DFT results

Calculations on Ag2MgSbS4 [I-4] with r2SCAN+rVV10 yield a net moment of 0.11 μB/atom. With r2SCAN, we obtain for Cm3Si6N11 [P4bm, #100] a volume of 12.2 Å³/atom. Calculations on aluminum on the hafnium site in Zr2HfCa3N6 [C2/m, #12] (in the growth that favours it most) with r2SCAN with HSE06 band edges yield a formation energy with Fermi level at valence band top (charge +3) of 2.15 eV, a formation energy with Fermi level at valence band top (charge +2) of 2.60 eV, a formation energy with Fermi level at valence band top (charge +1) of 3.57 eV and a formation energy with Fermi level at valence band top (charge -1) of 3.13 eV. Calculations on Ti2CrSe6 [C2/m, #12] with r2SCAN+rVV10 yield a shear modulus of 16.3 GPa, a Young's modulus of 42.5 GPa, a Poisson ratio of 0.30, a density of 5.20 g/cm³, a hydrostatic bulk modulus of 30.6 GPa and a universal anisotropy index of 5.6. With r2SCAN, we obtain for Zr5C3N2 [I4/mmm, #139] an energy of formation of -1.43 eV/atom. Calculations on rhombohedral B4C [R-3m] with BEEF-vdW yield an elastic constant C33 of 525 GPa, an elastic constant C44 of 147 GPa and an elastic constant C66 of 196 GPa. With r2SCAN, we obtain for BiTiHfAs [P-6m2, #187] a wavelength (dip in reflectance) of 700 nm and a reflectance (dip in reflectance) of 45 %. With r2SCAN + spin-orbit coupling, we obtain for hole transport in CaSrAs2 [P-62m, #189] (remark: The undoped crystal's own electrons and holes change the coefficient by 10 μV/K or more up to 10¹⁸ per cm³ at 300 K, up to 10¹⁹ at 600 K and up to 10²⁰ at 900 K, and the second set's often at heavier doping and lower temperature too. Those values, of which some even have their sign reversed, hang on the gap, and on giving electrons and holes the same relaxation time. r2SCAN usually makes a gap too narrow. HSE06 gives these bands a gap of 0.57 eV) a highest power factor over relaxation time (300 K) of 3.8 ×10¹⁰ W/(m K² s), a highest power factor over relaxation time (600 K) of 13 ×10¹⁰ W/(m K² s) and a highest power factor over relaxation time (900 K) of 22 ×10¹⁰ W/(m K² s).